Calculated properties

Within HSE06+D3(BJ), As2 O1 S1 (#2) (remark: doubtful: the cell and its end members may not have kept one structure) is found to have an energy of mixing from AsS and AsO in the C2/m structure of 32.56 meV/atom.